DFT results

According to r²SCAN+rVV10, monoclinic Pu2NaRbBr8 [P2/m, monoclinic] has a minimum Pu–Br interatomic distance of 2.81 angstrom, a minimum Na–Br interatomic distance of 2.91 angstrom and a minimum Rb–Br interatomic distance of 3.26 angstrom.